DFT results

DFT-PBEsol run on CeSeCl (P4/nmm, No. 129) finished: largest spin moment on one atom = 0.875 μB
PBEsol+SOC run on GdScO3 (P63/mmc) finished: largest spin moment on one atom = 6.726 μB, largest orbital moment on one atom, in size = 0.019 μB